Simulation summary

| formula | space group | system | functional | remark | result |
|---|---|---|---|---|---|
| BaSrTeSe(10-14) slab | R3m, no. 160 | SrTe-terminated, with BaSe beneath, from the bulk band edges | hybrid DFT (HSE06) | - | surface ionization energy 4.76 eV |
| Li2Fe(CO3)2 | P2_1/c, no. 14 | - | r2SCAN+U shifted to the HSE06 gap | - | refractive index at 589 nm (at 33° from c) 1.51; refractive index at 589 nm (along b) 1.55; refractive index at 589 nm (at 11° from a) 1.61 |
| Ni2GeO6 | C2/m, no. 12 | - | r2SCAN+rVV10 | - | volume 10.0 Å³/atom |
| tantalum vanadium nitride Ta2VN3 | Amm2, no. 38 | - | SevenNet-0 (machine-learned potential) | without LO-TO splitting | highest zone-center phonon 545 cm-1 |